Calculated properties

At the r2SCAN+U+rVV10 level, NaV2Br6 in C2/m shows an E$_{hull}$ of 23 meV per atom, a N(E$_{F}$) of 0.40 per eV per atom, a γ$_{band}$ of 8.55 mJ/(mol K²) and a density ρ of 4.16 g/cc.
According to r²SCAN, Fe$_{3}$ZnSb$_{8}$ in #10 has an E$_{hull}$ of 114 meV per atom, a cohesion energy of 2.90 eV atom⁻¹, a N(E$_{F}$) of 0.33 per eV per atom, a γ$_{band}$ of 9.4 mJ/(mol K²), a density ρ of 7.61 g/cc and a ΔE$_{f}$ with SOC of 0.086 eV atom⁻¹.